Simulation summary

1. GaRh3Mg2 [Cmmm, no. 65]: DFT (r2SCAN) E_hull 6 meV/atom, cohesive energy of the solid 4.41 eV atom⁻¹, N(EF) 0.34 per eV per atom, band value of the electronic specific heat coefficient 4.86 mJ/(mol K²), density 8.32 g/cc
2. AuSn2 with 4/8 substitution of Au atoms by Pt and 2/16 substitution of Sn atoms by Ga: DFT (r2SCAN) relative formation volume 0.0761 %, ΔHf -0.325 eV/atom, reaction energy for formation from competing phases 0.035 eV/atom